DFT results

r2SCAN+rVV10 predicts that CsLaSeS (R3m, rhombohedral) has a hole mass (in the ab plane) of 1.0 m_e and a hole mass (along c) of 4.5 m_e.
r2SCAN+rVV10 predicts that Lu(OH)2Cl (P21/m, monoclinic) has a hole mass (at 6° from a) of 0.79 m_e, a hole mass (at 6° from the normal to the ab plane) of 3.8 m_e and a hole mass (along b) of 4.8 m_e.
r2SCAN predicts that CaBiGaO4 (Cmcm, orthorhombic) has a hole mass (along c) of 0.37 m_e, a hole mass (along b) of 2.8 m_e and a hole mass (along a) of 9.2 m_e.
r2SCAN+U+rVV10 gives Li2TlMnBr6 (R-3, rhombohedral) a hole mass (in the ab plane) of 3.3 m_e.
r2SCAN+rVV10 gives WMoTe3Se (P3m1) a hole mass (in the ab plane) of 0.51 m_e.
r2SCAN gives Zr2TiO6 (P42/mnm, tetragonal) a hole mass (in the ab plane) of 1.9 m_e and a hole mass (along c) of 2.2 m_e.
r2SCAN+rVV10 gives GdBrCl2 (C2/m, monoclinic) a hole mass (at 3° from [101]) of 0.72 m_e, a hole mass (along b) of 3.0 m_e and a hole mass (at 2° from [10−1]) of 6.2 m_e.
r2SCAN+rVV10 predicts that C15H15ClN2O3 (P-1) has a hole mass (at 4° from [110]) of 2.4 m_e and a hole mass (at 22° from a) of 7.2 m_e.